{"compound": "C1 Nb1 Si1", "space_group": "P4/nmm, #129", "method": "r2SCAN meta-GGA", "volume [Å³/atom]": 11.9}